{"compound": "copper gallium aluminum selenide Cu2GaAlSe4", "space_group": "I-4", "method": "r²SCAN", "rms atomic displacement of copper per Cartesian direction at 298 K [Å]": 0.127, "rms atomic displacement of gallium per Cartesian direction at 298 K [Å]": 0.097, "rms atomic displacement of aluminum per Cartesian direction at 298 K [Å]": 0.096, "rms atomic displacement of selenium per Cartesian direction at 298 K [Å]": 0.094}
{"compound": "Nb7Ni6", "space_group": "R-3m", "method": "r²SCAN", "rms atomic displacement of niobium per Cartesian direction at 298 K [Å]": 0.066, "rms atomic displacement of nickel per Cartesian direction at 298 K [Å]": 0.069}
{"compound": "NdNiAl", "space_group": "P-62m", "method": "r²SCAN", "rms atomic displacement of neodymium per Cartesian direction at 298 K [Å]": 0.087, "rms atomic displacement of nickel per Cartesian direction at 298 K [Å]": 0.102, "rms atomic displacement of aluminum per Cartesian direction at 298 K [Å]": 0.090}
{"compound": "fergusonite NdNbO4", "method": "r²SCAN", "rms atomic displacement of neodymium per Cartesian direction at 298 K [Å]": 0.068, "rms atomic displacement of niobium per Cartesian direction at 298 K [Å]": 0.069, "rms atomic displacement of oxygen per Cartesian direction at 298 K [Å]": 0.090}
{"compound": "rubidium cerium scandium sulfide Rb2CeSc2S6", "space_group": "C2/m", "method": "r2SCAN+rVV10", "rms atomic displacement of rubidium per Cartesian direction at 298 K [Å]": 0.139, "rms atomic displacement of cerium per Cartesian direction at 298 K [Å]": 0.091, "rms atomic displacement of scandium per Cartesian direction at 298 K [Å]": 0.096, "rms atomic displacement of sulfur per Cartesian direction at 298 K [Å]": 0.100}
{"compound": "Sr2BN2I", "space_group": "P2_1/m", "method": "r²SCAN", "rms atomic displacement of strontium per Cartesian direction at 298 K [Å]": 0.115, "rms atomic displacement of boron per Cartesian direction at 298 K [Å]": 0.109, "rms atomic displacement of nitrogen per Cartesian direction at 298 K [Å]": 0.120, "rms atomic displacement of iodine per Cartesian direction at 298 K [Å]": 0.135}
{"compound": "manganese titanium sulfide Mn2TiS4", "space_group": "Imma", "method": "r²SCAN", "rms atomic displacement of manganese per Cartesian direction at 298 K [Å]": 0.108, "rms atomic displacement of titanium per Cartesian direction at 298 K [Å]": 0.112, "rms atomic displacement of sulfur per Cartesian direction at 298 K [Å]": 0.098}
{"compound": "CdBeTe2", "space_group": "Pmc21", "method": "r2SCAN+rVV10", "rms atomic displacement of cadmium per Cartesian direction at 298 K [Å]": 0.130, "rms atomic displacement of beryllium per Cartesian direction at 298 K [Å]": 0.120, "rms atomic displacement of tellurium per Cartesian direction at 298 K [Å]": 0.107}
{"compound": "sodium cobalt selenide Na6CoSe4", "space_group": "P6_3mc", "method": "r²SCAN", "rms atomic displacement of sodium per Cartesian direction at 298 K [Å]": 0.158, "rms atomic displacement of cobalt per Cartesian direction at 298 K [Å]": 0.115, "rms atomic displacement of selenium per Cartesian direction at 298 K [Å]": 0.126}
{"compound": "CrSbSe", "space_group": "P2_13", "method": "r²SCAN", "rms atomic displacement of chromium per Cartesian direction at 298 K [Å]": 0.077, "rms atomic displacement of antimony per Cartesian direction at 298 K [Å]": 0.079, "rms atomic displacement of selenium per Cartesian direction at 298 K [Å]": 0.079}
{"compound": "Si", "space_group": "C2/m", "method": "r²SCAN", "rms atomic displacement of silicon per Cartesian direction at 298 K [Å]": 0.082}
{"compound": "Cs3ZnBr5", "space_group": "I4/mcm", "method": "r2SCAN+rVV10", "rms atomic displacement of cesium per Cartesian direction at 298 K [Å]": 0.173, "rms atomic displacement of zinc per Cartesian direction at 298 K [Å]": 0.157, "rms atomic displacement of bromine per Cartesian direction at 298 K [Å]": 0.181}